First-principles data

According to HSE06 hybrid DFT, L12 VPd3 (biaxially strained by +1.6% in the (111) plane) (remark: not the ground state) has a minimum optical phonon frequency ω_min at the Γ point (imaginary modes negative) of 108.6 cm⁻¹.
According to r2SCAN, for one domain at 0 K, Li2HfWN4 [Pc, no. 7] has a magnitude of the longitudinal piezoelectric coefficient d33 along c of 22.5 pC/N.
At the r2SCAN+U level, CdZnCo2F8 [Cmmm] shows a cv at 298 K of 0.580 J/(g K).
According to r2SCAN meta-GGA, the (21-30) surface of La5InN4 [P63/mmc] has a surface energy σ of 0.86 J/m².
According to r2SCAN meta-GGA, FeCoSn2 [P2/m, no. 10] has a shortest Fe–Co distance of 2.54 Å, a shortest Co–Sn distance of 2.57 Å and a Fe–Fe nearest-neighbor distance of 2.59 Å.
At the r2SCAN meta-GGA level, Mn [P4132, no. 213] shows an rms atomic displacement of manganese per Cartesian direction at 0 K of 0.043 Å.
At the r2SCAN meta-GGA level, ScTa2S4 [Imm2, no. 44] shows a bulk-to-shear modulus ratio of 1.73, a longitudinal elastic wave velocity (vl) of 5.27 km/s, a transverse acoustic velocity of 3.01 km/s, a Debye sound velocity vD of 3.35 km/s, a Debye temperature TD of 377 K and a minimal lattice thermal conductivity (k_min) of 0.90 W/m·K.
At the r2SCAN+D3(BJ) level, SrOBr [C2/m, no. 12] (in the unit cell of CaOBr) shows a minimum optical phonon frequency ω_min at the Γ point (imaginary modes negative) of 62.45 cm⁻¹.
At the anisotropic Eliashberg theory in r2SCAN level, TiC4 [R-3m, no. 166] shows a r2SCAN superconducting critical temperature from the anisotropic Eliashberg equations of 0.8 K.
According to r2SCAN meta-GGA, Cr as a dilute alloying solute in Ni8GeSi7 [P-1, no. 2] (remark: it replaces Ni) has a heat of solution ΔH_sol at the solubility limit of 0.98 eV, a ΔV on adding the solute of 3.4 Å³ per solute atom and a magnetic moment of the solute atom of 1.8 μB.
According to r2SCAN meta-GGA, the (114) surface of BaSrZrTiN4 [P4mm, no. 99] (remark: may be polar) has a surface energy σ of 1.25 J/m².
According to r2SCAN+rVV10, MgRhBi [P21/c, no. 14] has an average volume per atom of 20.3 Å3/atom.
At the r2SCAN meta-GGA level, YAu6Zn6 [P6/mmm, no. 191] shows a (ρλ)_max (worst transport axis) of 19.8 ×10⁻¹⁶ Ω m².
At the DFT-LDA level, Li2HgI4 [P-42m, no. 111] shows an average volume per atom of 33.2 Å3/atom.
According to r2SCAN meta-GGA, LaNi2GeP [P4/nmm, no. 129] has an E_form of -0.92 eV atom⁻¹.
According to r2SCAN meta-GGA, Ag6AuBi [P4/mmm, no. 123] has a Re(ε) at 633 nm of -15 and a dielectric loss factor ε″ at 633 nm wavelength of 11.
At the r2SCAN+rVV10 with HSE06 band edges level, Al on Mg's site in LaMg3Bi3 [R-3] (in the growth that favours it most) (remark: further charges may be stable) shows a formation energy E_f of the defect with charge +1 for a Fermi level at the top of the valence band of 0.15 eV and a formation energy E_f of the defect with charge 0 for a Fermi level at the top of the valence band of 1.12 eV.
At the r2SCAN+U level, AgCoAsO4 [I-4] shows a stiffness matrix element C11 of 97.3 GPa, a stiffness matrix element C12 of 65.4 GPa, a stiffness matrix element C13 of 62.8 GPa, a stiffness matrix element C33 of 61.3 GPa, a stiffness matrix element C44 of 14.0 GPa and a stiffness matrix element C66 of 17.4 GPa.
According to r2SCAN+rVV10 with HSE06 band edges, the F_Se defect in HfSe3 [P21/m, no. 11] (crystallographic site 2e at (0.74, 0.25, 0.45), synthesis conditions most favoring the defect) has a defect formation enthalpy with the Fermi energy at midgap of 1.33 eV.
According to Stillinger-Weber (force field), CdHg3S3Te [Pmn21] has a bulk modulus B of 59 GPa.
According to WC, K2SBrCl5 [I4mm, no. 107] has an orientationally averaged effective hole mass (harmonic average) of 1.678 m_0 and an enthalpy of mixing ΔH_mix from the Fm-3m end members K2SCl6 and K2SBr6 of 3.557 meV/atom.
At the SevenNet-l3i5 (machine-learned potential) level, rock-salt YSe (uniaxial [001] strain of +1.6%, laterally clamped) shows an energy difference ΔE with respect to the unstrained lattice of 3.194 meV/atom and a uniaxial tensile stress (negative in compression) of 2.570 GPa.
According to r2SCAN meta-GGA, Cs3VO2(SO4)2 [P2/c, no. 13] has a formation energy relative to the convex hull of 6 meV/atom, a cohesive energy per atom of 4.63 eV atom⁻¹ and a ρ_calc of 3.52 g/cm3.
At the HSE06 with spin–orbit coupling level, hole transport in Sr6Si2NF [Fm-3m, no. 225] shows a thermopower at 600 K for a doping level of 1e+18 cm⁻³ of 372 uV/K, a thermopower at 600 K for a doping level of 1e+19 cm⁻³ of 281 uV/K, a thermopower at 600 K for a doping level of 1e+20 cm⁻³ of 118 uV/K and a thermopower at 600 K for a doping level of 1e+21 cm⁻³ of 40 uV/K.